DFT results

Formula  Symmetry  Theory  Remark  Result
SrPdZn  Pnma  r²SCAN  -  resistivity rise at 300 K 0.35 % per K; resistivity at 77 K 3.2 μΩ cm; resistivity of 8nm wire along best of three axes at 300 K 25 μΩ cm; current weighted mean free path at 300 K 12 nm; Drude lifetime at 300 K 17 fs; electronic thermal conductivity by Wiedemann Franz at 300 K 47 W/(m K)
C8H21O4PS  P-1  r2SCAN+rVV10  -  electron mass (at 3° from [01−1]) 1.8 m_e; electron mass (at 5° from [011]) 2.9 m_e; electron mass (at 5° from the normal to the bc plane) 8.1 m_e
Er2C3O9  I213  r²SCAN  -  electron density of states mass 11 m_e; effective density of conduction states at 300 K 8.8e+20 per cm³; distance to the next conduction band 0.00 eV
Al4NiCoIr2  P4/mmm  MACE-MPA-0 (machine-learned potential)  without LO-TO splitting  top optical phonon 390 cm⁻¹